We ran DFT (PBEsol) on HfRhPdCu in #47 and found that its frequency of the lowest Γ-point optical mode (negative values denote imaginary frequencies) is 124.1 1/cm, its electron-phonon mass enhancement parameter λ is 0.099 and its electron mean free path at 300 K is 34.04 nm.